formula & symmetry & system & functional & result \\
\hline
Ba2GeSe2S2 & Ama2 & - & full matrix elements in PBEsol, on HSE06's bands & electron mobility calculated with full electron–phonon matrix elements 26 cm2/V·s; μp (full-matrix-element calculation) 15 cm2/V·s \\
MgIn2SiP4 & I-42m & carriers: electrons & full matrix elements in PBEsol, on HSE06's bands & electron mobility calculated with full electron–phonon matrix elements 660 cm2/V·s \\
zincblende MgS & - & - & full matrix elements in PBEsol, on HSE06's bands & electron mobility calculated with full electron–phonon matrix elements 230 cm2/V·s; μp (full-matrix-element calculation) 8 cm2/V·s \\